DFT results

Q: What does r2SCAN+D3(BJ) give for Bi2ZrO5 [Cmc21]?
A: The mean electronic relative permittivity is 4.784 and the long-wavelength refractive index (mean over directions) is 2.187.

Q: What does DFT-r2SCAN give for the lanthanum dysprosium sulfide LaDy₃S₆ [No. 11]?
A: The rms displacement along one axis at 0 K (La) is 0.036 Å, the rms displacement along one axis at 0 K (Dy) is 0.035 Å and the rms displacement along one axis at 0 K (S) is 0.051 Å.

Q: What does DFT-r2SCAN give for a (110)-oriented surface of ErGa intermetallic [No. 63] (terminated by Er over Ga)?
A: The tensile surface stress averaged over directions is 0.0 N/m.

Q: What does DFT-r2SCAN give for Ti4ZnPN2 [P-6m2]?
A: The resistivity times mean free path along worst axis is 32.0 ×10⁻¹⁶ Ω m².

Q: What does HSE12s give for the silver iridium bromide Ag₂IrBr₆ [No. 225]?
A: The theoretical band gap is 0.00 eV.

Task: estimate the r2SCAN+SOC result for p-type carriers in InBF₄ [No. 31].
Answer: Seebeck coefficient at 300 K (doping 1e+18 per cm³) 746 μV/K, Seebeck coefficient at 300 K (doping 1e+19 per cm³) 548 μV/K, Seebeck coefficient at 300 K (doping 1e+20 per cm³) 350 μV/K and Seebeck coefficient at 300 K (doping 1e+21 per cm³) 159 μV/K

Q: What does PET-OMAD-S (machine-learned potential) give for In₂Ga₅N₄As₃ [No. 8]?
A: The shear modulus (Hill average) is 47.77 GPa, the Young's modulus (Hill average) is 124.0 GPa, the Poisson's ratio (Hill average) is 0.297, the Vickers hardness (empirical estimate) is 7.214 GPa, the longitudinal speed of sound in a polycrystal is 5.196 km/s and the transverse speed of sound in a polycrystal is 2.791 km/s.

Q: What does r2SCAN+SOC give for HfPdGa intermetallic [No. 187]?
A: The energy of formation is -0.69 eV/atom.

Task: estimate the DFT-r2SCAN result for Cd₃O₂S [No. 9].
Answer: largest shear thickness coupling k2 15.7 %, largest clamped film e31f 0.91 C/m² and largest harvesting figure 7.6 GPa

Task: estimate the DFT-r2SCAN result for Ga₅Al₂ intermetallic [No. 15].
Answer: permittivity at 633 nm (ε1) -37 and permittivity at 633 nm (ε2) 33

Task: estimate the r2SCAN+rVV10 result for Ba₃TeO₄Br₂ [No. 38].
Answer: energy above hull 19 meV/atom, cohesive energy 4.83 eV/atom, density 5.39 g/cm³ and formation energy with spin-orbit coupling -2.474 eV/atom

Task: estimate the r2SCAN+rVV10 result for LaCmO₂Br₂ [No. 99].
Answer: largest spin moment within a sphere 6.38 μB

Q: What does r2SCAN+rVV10 give for rhombohedral Ni₃Se₂(10-11) on a rhombohedral CuFeO₂(01-12) substrate?
A: The shortest distance across is 1.98 Å and the interface dipole is -0.14 eV.

Task: estimate the DFT-r2SCAN result for Sc₁₁Pd₄In₉ intermetallic [No. 65].
Answer: states at the Fermi level per eV per atom of its element (Sc 3d) 0.63, states at the Fermi level per eV per atom of its element (Pd 4d) 0.098, states at the Fermi level per eV per atom of its element (In 5s) 0.026 and states at the Fermi level per eV per atom of its element (In 5p) 0.21

Q: What does DFT-r2SCAN give for the yttrium manganese germanide YMn₂Ge₂ [No. 139]?
A: The percent change of axes for 1 percent of volume (a) is 0.33 and the percent change of axes for 1 percent of volume (c) is 0.33.

Q: What does DFT-HSE06 give for the iron tungsten nitride FeWN₂ [No. 194]?
A: The hole mass in the heaviest direction is 7.4 m_e.